CsAuSe3 (C2/c, no. 15) by r²SCAN+rVV10 => B/G ratio 2.40, speed of sound (longitudinal) 2.20 km s⁻¹, transverse wave speed cT 1.14 km s⁻¹, mean acoustic wave velocity 1.28 km s⁻¹, Debye temperature 121 K, minimal lattice thermal conductivity (k_min) 0.25 W/(m K)
In3SnSe4 (I4/mmm) by r²SCAN+rVV10 (remark: metallic, and in good metals electrons carry most of the heat) => B/G ratio 3.22, speed of sound (longitudinal) 3.61 km s⁻¹, transverse wave speed cT 1.69 km s⁻¹, mean acoustic wave velocity 1.90 km s⁻¹, Debye temperature 193 K, minimal lattice thermal conductivity (k_min) 0.45 W/(m K)
Fe3Ir2Pt (P4/mmm, no. 123) by r²SCAN (remark: metallic, and in good metals electrons carry most of the heat) => B/G ratio 2.13, speed of sound (longitudinal) 5.02 km s⁻¹, transverse wave speed cT 2.70 km s⁻¹, mean acoustic wave velocity 3.01 km s⁻¹, Debye temperature 376 K, minimal lattice thermal conductivity (k_min) 1.0 W/(m K)
Ta6Co16Si7 (Fm-3m, no. 225) by r²SCAN (remark: metallic, and in good metals electrons carry most of the heat) => B/G ratio 1.73, speed of sound (longitudinal) 6.35 km s⁻¹, transverse wave speed cT 3.63 km s⁻¹, mean acoustic wave velocity 4.03 km s⁻¹, Debye temperature 526 K, minimal lattice thermal conductivity (k_min) 1.5 W/(m K)
Ba2Zn (C2/m, no. 12) by r²SCAN => B/G ratio 2.20, speed of sound (longitudinal) 2.18 km s⁻¹, transverse wave speed cT 1.16 km s⁻¹, mean acoustic wave velocity 1.30 km s⁻¹, Debye temperature 108 K, minimal lattice thermal conductivity (k_min) 0.19 W/(m K)
Sr6Ga5 (Immm, no. 71) by r²SCAN (remark: metallic, and in good metals electrons carry most of the heat) => B/G ratio 1.57, speed of sound (longitudinal) 3.51 km s⁻¹, transverse wave speed cT 2.06 km s⁻¹, mean acoustic wave velocity 2.28 km s⁻¹, Debye temperature 214 K, minimal lattice thermal conductivity (k_min) 0.42 W/(m K)
La4Y5 (I4/mmm) by r²SCAN (remark: metallic, and in good metals electrons carry most of the heat) => B/G ratio 1.46, speed of sound (longitudinal) 3.34 km s⁻¹, transverse wave speed cT 2.00 km s⁻¹, mean acoustic wave velocity 2.21 km s⁻¹, Debye temperature 200 K, minimal lattice thermal conductivity (k_min) 0.38 W/(m K)
SmPS4 (I4_1/acd, no. 142) by r²SCAN => B/G ratio 1.84, speed of sound (longitudinal) 4.50 km s⁻¹, transverse wave speed cT 2.53 km s⁻¹, mean acoustic wave velocity 2.81 km s⁻¹, Debye temperature 292 K, minimal lattice thermal conductivity (k_min) 0.64 W/(m K)